Within r²SCAN, Ba2HfZrF12 in C222 is found to have a cell volume of 474.0 Å³ and a number of atoms in the cell of 32. PtPdCo₃Ni in R3m was studied in PET-OMat-S (machine-learned potential), where its volume of the unit cell (hexagonal axes, 18 atoms) equals 225.6 Å³ and its volume per atom equals 12.53 Å³. BaS₃ in Aea2 was studied in HSE, where its conventional cell volume equals 462.6 Å³ and its number of formula units Z equals 4. Within r2SCAN+U, BaCrF₆ in C2/m is found to have a unit cell volume (Z = 2) of 222.6 Å³. Tl2SiF6 in Fm-3m was studied in SevenNet-0 (machine-learned potential), where its unit cell volume equals 649.4 Å³ and its number of formula units Z equals 4. Within PET-OMAD-S+D3(BJ) (machine-learned potential), ordered Cd₀.₆Hg₀.₄Te in R3m is found to have a unit-cell volume (hexagonal axes, 30 atoms) of 993.9 Å³ and a volume per atom of 33.13 Å³. BaBe₂N₂ in I4/mcm was studied in GGA-PBE, where its cell volume (Z = 4) equals 271.6 Å³ and its volume per atom equals 13.58 Å³. Within r2SCAN+D3(BJ)-ATM, InGa₃As₃N in Pm is found to have a conventional cell volume (Z = 1) of 163.7 Å³ and a volume per atom of 20.47 Å³.